{"formula": "BaAuZn2", "sg": "R-3m", "xc": "DFT-HSE06", "lowest optical phonon at the zone centre (negative if imaginary) [cm⁻¹]": 19.61}
{"formula": "ZrAlC2", "sg": "P4/mmm", "xc": "SevenNet-0 (machine-learned potential)", "lowest optical phonon at the zone centre (negative if imaginary) [cm⁻¹]": 197.4}
{"formula": "CuAlGe", "sg": "F-43m, cubic", "xc": "DFT-PBEsol", "lowest optical phonon at the zone centre (negative if imaginary) [cm⁻¹]": 120.7}
{"formula": "ZrTa2C", "sg": "Cmmm", "case": "+2% biaxial strain in the (001) plane, other dimensions held", "xc": "PET-OMat-S (machine-learned potential)", "lowest optical phonon at the zone centre (negative if imaginary) [cm⁻¹]": 119.4}
{"formula": "H4PbNCl3", "sg": "R3, rhombohedral", "case": "+1.12% shear strain between [1-100] and [0001]", "xc": "DFT-r2SCAN", "lowest optical phonon at the zone centre (negative if imaginary) [cm⁻¹]": 59.46, "mean electronic relative permittivity": 3.275, "long-wavelength refractive index (mean over directions)": 1.810}
{"formula": "Ga8TeSe7", "sg": "P3m1", "case": "-1.5% uniaxial strain along [11-20]", "xc": "PET-MAD-S 1.6+D3(BJ) (machine-learned potential)", "lowest optical phonon at the zone centre (negative if imaginary) [cm⁻¹]": 11.71}
{"formula": "Rb2SrMgBi2", "sg": "P-4m2, tetragonal", "xc": "PBE0", "lowest optical phonon at the zone centre (negative if imaginary) [cm⁻¹]": 44.18}
{"formula": "LuNiZn4", "sg": "P-6m2, hexagonal", "xc": "MACE-MPA-0 (machine-learned potential)", "lowest optical phonon at the zone centre (negative if imaginary) [cm⁻¹]": 55.30}